DFT-HSE06 run on CuGaPt2 (space group Fm-3m) finished: unit cell volume = 223.6 Å³, number of formula units Z = 4
MACE-MPA-0 (machine-learned potential) run on InLaSe3Zn (space group P21/m) finished: conventional cell volume = 374.8 Å³, number of formula units Z = 2
optB88-vdW run on AgAlGaNi (space group F-43m) finished: unit cell volume (16 atoms) = 231.6 Å³, volume per atom = 14.48 Å³
MS1 run on Ge3Nb2Ta3Ti (space group R3) finished: unit cell volume (hexagonal axes) = 477.2 Å³, number of atoms in the cell = 27, volume per atom = 17.68 Å³
r²SCAN+U run on Ag11V12O36 (space group C2) finished: unit-cell volume = 1715 Å³, number of atoms in the cell = 118
DFT-PBEsol run on Pt3Au2Ag (space group Amm2) finished: cell volume = 190.5 Å³, number of formula units Z = 2, volume per atom = 15.88 Å³
DFT-r2SCAN run on AlF6InNa2 (space group R3) finished: unit cell volume (hexagonal axes) = 430.5 Å³, number of formula units Z = 3, volume per atom = 14.35 Å³
rVV10 run on simple cubic P finished: unit cell volume (1 atom) = 15.23 Å³, volume per atom = 15.23 Å³
PET-OMat-S (machine-learned potential) run on AgAs2Rb5 (space group R-3m) finished: unit cell volume (hexagonal axes, Z = 3) = 912.0 Å³, volume per atom = 38.00 Å³
DFT-r2SCAN run on La4MgGe2 (space group Cc) finished: volume of the unit cell = 847.6 Å³, number of formula units Z = 4, volume per atom = 30.27 Å³
r²SCAN+rVV10 run on CdAu2GeTe2S2 (space group C2) finished: cell volume V (16 atoms) = 416.8 Å³
PET-OMat-S (machine-learned potential) run on Cl10Cs6FeZn (space group I-42m) finished: unit cell volume (36 atoms) = 1324 Å³, volume per atom = 36.77 Å³